r2SCAN+U+rVV10 run on CrCsCl₃ [C2/c] finished: highest spin moment in any atom-centred sphere = 3.42 μ_B, mean spin splitting ⟨ΔE_s⟩ of the filled bands (topmost 1 eV) = 0.042 eV, splitting between spin-up and spin-down bands averaged over the bottom 1 eV of empty states = 0.078 eV, stabilization energy of the best altermagnetic state over the best competing magnetic state = -0.2 meV per magnetic atom; vs experimental value: CrCsCl3 (phase not stated): ordered moment = 3.2 μB (for Cr, neutron diffraction)
HSE06 with spin–orbit coupling run on BiYTeO₆ [P3̄1c], p-type carriers finished: Seebeck coefficient S at T = 900 K and doping concentration 1e+18 cm⁻³ = 603 μV K⁻¹, Seebeck coefficient S at T = 900 K and doping concentration 1e+19 cm⁻³ = 406 μV K⁻¹, Seebeck coefficient S at T = 900 K and doping concentration 1e+20 cm⁻³ = 228 μV K⁻¹, Seebeck coefficient S at T = 900 K and doping concentration 1e+21 cm⁻³ = 104 μV K⁻¹
r2SCAN+U run on CdV2O4 [I41/a] finished: avg. Bader charge (Cd) = 1.28 e, avg. Bader charge (V) = 1.94 e, avg. Bader charge (O) = -1.29 e
DFT (r2SCAN) run on Au2RuO6 [P-4n2] finished: net spin moment = 0.00 μB/atom
DFT (r2SCAN) run on SiSn [Pnnm] finished: lattice constant a = 6.010 Å, b-axis length = 8.460 Å, unit cell dimension c = 4.254 Å, ρ = 4.508 g/cm^3, nearest-neighbor distance averaged over all atoms = 2.474 Å
r2SCAN+rVV10 shifted to the HSE06 gap run on Gd2O2BrCl [P4mm] finished: absorption threshold for vertical transitions at α = 1 μm⁻¹ = 6.15 eV, calculated optical absorption onset relative to E_g = 0.19 eV, absorption threshold for vertical transitions at α = 10 μm⁻¹ = 6.42 eV, direct absorption coefficient at 589 nm = 0.00 per μm, photovoltaic efficiency limit of a 0.5 μm film from direct optical transitions = 0.0 %
DFT (r2SCAN) run on Sc4TiGa5 [P4/mmm] finished: highest spin moment in any atom-centred sphere = 0.85 μ_B
DFT (r2SCAN) run on Co₃YB₂ [P6/mmm] finished: G = 139 GPa, Young's modulus = 341 GPa
DFT (r2SCAN) run on La2CuAg3 [Fmmm] finished: La 5d PDOS at E_F (states/eV/La atom) = 1.15, La 4f PDOS at E_F (states/eV/La atom) = 0.14, Cu 3d PDOS at E_F (states/eV/Cu atom) = 0.064, Ag 4d PDOS at E_F (states/eV/Ag atom) = 0.038
r2SCAN+rVV10 run on a-Ge–Te–Se (16 at.% Ge, 9 at.% Te and 75 at.% Se) (remark: a learned potential made the glass) finished: mass density = 4.37 g/cm^3
hybrid DFT (HSE06) run on MoMgCa₂N₄ [Pmn2₁] finished: high-frequency relative permittivity = 4.71, refr. index = 2.17, birefringence magnitude = 0.072, normal-incidence reflectivity from ε_∞ = 0.136, electronic polarisability = 16.2 Å³ per formula unit
DFT (r2SCAN) run on Mg2LaS3 [P-3m1] finished: softest optical mode frequency at q = 0 (negative if unstable) = 106.8 cm⁻¹